Computed values

Mg2LaZn3 (P6/mmm), Cd substituting for Mg, 1 in 12
functional: optB88-vdW
remark: doubtful: it includes the strain energy of another functional's geometry
substitution energy E_sub: -0.03 eV

F₁₂K₃Zn₄ (Im-3m)
functional: r2SCAN
EFG Vzz (K): 0.25 ×10²¹ V/m²
electric field gradient asymmetry η at the potassium nucleus: 0.00
K quadrupolar coupling constant CQ (absolute value): 0.370 MHz
highest-frequency K NQR line: 0.185 MHz
EFG Vzz (Zn): 0.39 ×10²¹ V/m²
electric field gradient asymmetry η at the zinc nucleus: 0.00

CaFeNbO₇Zr (Cc)
functional: HSE06
calculated Eg (direct): 3.74 eV

CuGe₂Mn₂ (Pmma)
functional: r2SCAN
density of states within about 0.4 eV of the Fermi energy: 0.443 states/eV per atom
spin polarization near the Fermi level: -9.41 %
largest local magnetic moment (spin contribution): 3.086 Bohr magnetons

Cd₃SSe₂ (Cc), vanadium atom occupying a Cd lattice site, at (0, 0.08, 0) on Wyckoff site 4a, growth optimized to form this defect
functional: r²SCAN+rVV10 with HSE06 band edges
defect formation energy ΔHD,q (q = +3, EF = EV): 0.40 eV
defect formation energy ΔHD,q (q = +2, EF = EV): 0.07 eV
defect formation energy ΔHD,q (q = +1, EF = EV): -0.01 eV
defect formation energy ΔHD,q (q = 0, EF = EV): 1.47 eV

Sc2MgRh (Fm-3m)
functional: r2SCAN
σ_abs/V for a small spherical nanoparticle in water at λ = 400–700 nm: 14 μm²/μm³
σ_abs/V for a small spherical nanoparticle in water at λ = 700–1350 nm: 9.7 μm²/μm³

BaCe₂Rb₃S₆ (C2/m)
functional: r²SCAN+rVV10
incompressibility: 39 GPa

cubic BAs (100)/tetragonal RuIn₃ (001) interface
functional: r²SCAN+rVV10 with HSE06 band edges
valence band discontinuity ΔEv (positive if higher in BAs): -0.30 eV
conduction band discontinuity ΔEc (positive if higher in BAs): 0.89 eV

In₅N₂P₃ (Cm), (010) surface, 7.8 Å thick film
functional: SevenNet-l3i5 (machine-learned potential)
surface formation energy: 0.58 J/m2

LaPdScSe₃ (P2₁/m)
functional: r²SCAN+SOC
remark: The undoped crystal's own electrons and holes change the coefficient by 10 μV/K or more up to 10²⁰ per cm³ at 300 K, up to 10²⁰ at 600 K and up to 10²⁰ at 900 K, and the second set's often at heavier doping and lower temperature too. Those values, of which some even have their sign reversed, hang on the overlap, and on giving electrons and holes the same relaxation time. r2SCAN can close a real gap. HSE06 gives these bands a gap of 0.21 eV
electrical conductivity per relaxation time σ/τ of the undoped material at 300 K: 3.1 ×10¹⁸ per Ω m s
electrical conductivity per relaxation time σ/τ of the undoped material at 600 K: 5.4 ×10¹⁸ per Ω m s
electrical conductivity per relaxation time σ/τ of the undoped material at 900 K: 8.0 ×10¹⁸ per Ω m s

Pm-3m Ni3Si(100) on Fm-3m Cu(100), fit 2
functional: r²SCAN+rVV10
work per unit area to separate the interface into two free surfaces: 5.00 J/m2
minimum distance across the interface d_min: 2.48 Å
CPD: 0.363 eV

Cr₃HO₆ (Cm)
functional: HSE06
maximum absolute local magnetic moment on Cr (atomic-sphere integration): 2.16 Bohr magnetons
maximum absolute local magnetic moment on O (atomic-sphere integration): 0.27 Bohr magnetons

O₄PtSn (C2/m)
functional: HSE06
calculated Eg (1L): 3.79 eV

GaMnV (I4mm), uniaxially strained by -0.75% along [001]
functional: HSE06
calculated E_gap: 0.00 eV

Ni₂SiTi (Fm-3m)
functional: r2SCAN
mass per unit volume: 6.78 g/cm3
energy relative to competing phases: 109 meV per atom
cohesive energy: 5.30 eV atom⁻¹
D(EF): 0.54 per eV per atom

As₂Zn (P4₃2₁2)
functional: HSE06
calculated minimum direct band gap: 1.772 eV
measured: As2Zn (P21/c): band gap = 0.92 eV

AgC₂KN₂ (R-3m), uniaxially strained by -3% along [1-100]
functional: PBEsol
remark: doubtful
me*: 0.79 mₑ

perovskite CaHfS₃, Hfᵢ
functional: HSE06
remark: further charges may be stable
charge-state transition level (4+/3+) referenced to the VBM: 1.64 eV
charge-state transition level (4+/3+) under the CBM: 0.70 eV
charge-state transition level (3+/2+) referenced to the VBM: 1.86 eV
charge-state transition level (3+/2+) under the CBM: 0.48 eV
charge-state transition level (2+/+) referenced to the VBM: 2.15 eV
charge-state transition level (2+/+) under the CBM: 0.19 eV

IrLa₃Ni₂Pb₃ (P-62m), -0.75% isotropic strain within the (0001) plane
functional: PET-MAD-S 1.6 (machine-learned potential)
average volume per atom: 23.7 Å^3/atom

Sr2Pd4Sb3As (P-4m2)
functional: r2SCAN
palladium 4d occupation number per atom: 9.4
EF-referenced center of mass of the occupied Pd 4d partial DOS: -3.28 eV
antimony 5s occupation number per atom: 1.7
EF-referenced center of mass of the occupied Sb 5s partial DOS: -9.71 eV
antimony 5p occupation number per atom: 3.7
EF-referenced center of mass of the occupied Sb 5p partial DOS: -3.21 eV

LiPd₂Sb (Fm-3m)
functional: HSE06
average volume per atom: 15.6 Å^3/atom

MgHf4Rh5 (P4/mmm)
functional: r2SCAN
CIE 1976 lightness: 70
a*: 6
CIE 1976 b* coordinate: 8
chroma C*: 10

ordered FeTe₀.₇₅S₀.₂₅ (P4mm)
functional: r²SCAN+rVV10
dNN(Fe–S): 2.30 Å
dNN(Fe–Te): 2.60 Å

BMg₈Pt₄ (Fd-3m)
functional: r2SCAN
enthalpy of formation: -0.70 eV atom⁻¹